First-principles data

## CdMgTe4Zn2 in Amm2
DD-RSH-CAM results
computed direct gap Eg,dir: 2.481 eV

## Ga5Al3Se5S3 in P3m1, -0.75% uniaxial strain along [1-100]
HSE06+D3 results
computed direct gap Eg,dir: 2.476 eV
strain energy Es: 0.493 meV per atom
uniaxial stress (tension positive): -0.776 GPa

## GeO6Si2 in C222
PBE0@PBE results
computed direct gap Eg,dir: 7.482 eV

## AlGa2P3 in P3m1, (0001) biaxial strain, ε = +1%
r²SCAN0 results
computed direct gap Eg,dir: 3.517 eV

## Br2Zn(110) surface in I-42d, 6.1-Å-thick slab
LDA results
computed direct gap Eg,dir: 3.179 eV

## Al3SSe2 in P3m1, cell parameters taken from Ga3Se2S
HSE06+D3(BJ) results
remark: doubtful: a control may not isolate what it is meant to, or may not be quite as described
computed direct gap Eg,dir: 2.935 eV

## C28H20N2O2S2 in P21/c, at 1 GPa
DD-r²SCANH results
computed direct gap Eg,dir: 2.675 eV

## As4Ca3Cd2Cu2 in P-3m1, (11-20)-plane biaxial strain: -2.25%, cell clamped out of plane
r²SCAN results
computed direct gap Eg,dir: 0.723 eV